First-principles data

[r2SCAN-L] orthorhombic Ta-Ni-Sn compound Ta2Ni2Sn [No. 65]: unit-cell volume = 155.8 Å³, number of formula units Z = 2
[GGA-PBEsol] triclinic molybdenum osmium telluride (Mo2OsTe4) [No. 2]: volume of the conventional unit cell (Z = 2) = 345.2 Å³, volume per atom = 24.66 Å³
[r2SCAN meta-GGA] tetragonal V-Ni-Pd compound V2NiPd [No. 123]: unit cell volume (4 atoms) = 51.56 Å³
[r2SCAN meta-GGA] monoclinic Ba-Au-Al compound Ba2AuAl2 [No. 15]: unit cell volume (20 atoms) = 619.0 Å³, volume per atom = 30.95 Å³
[SevenNet-0 (machine-learned potential)] cubic SrHfO3: unit-cell volume (Z = 1) = 71.02 Å³, volume per atom = 14.20 Å³
[HSE06+D3] Ag2CdSiTe2Se2 [C2]: cell volume = 433.1 Å³, number of atoms in the cell = 16
[PET-OMAD-S (machine-learned potential)] tetragonal indium aluminum arsenide (In2AlAs3) [No. 119]: unit-cell volume (12 atoms) = 315.9 Å³
[r2SCAN meta-GGA] triclinic thulium yttrium actinium oxide (TmY7Ac8O24) [No. 1]: unit cell volume (40 atoms) = 646.4 Å³
[r2SCAN meta-GGA] trigonal ordered Ga0.5Al0.5N [No. 156]: unit-cell volume (8 atoms) = 87.13 Å³
[GGA-PBEsol] rhombohedral barium copper silicide (BaCuSi2) [No. 166]: volume of the unit cell (hexagonal axes, 12 atoms) = 249.7 Å³
[HSE06+D3] triclinic C6H12N2O8 [No. 2]: unit cell volume = 245.7 Å³, number of formula units Z = 1, volume per atom = 8.773 Å³
[GGA-PBEsol] BeAg2SnSe4 [I-42m]: volume of the unit cell (Z = 2) = 381.2 Å³, volume per atom = 23.82 Å³